Calculated properties

formula & symmetry & theory & unit cell volume (Z = 1) [Å³] \\
\hline
Be2ZnAs2 & #156 & PET-OMat-S (machine-learned potential) & 88.97 \\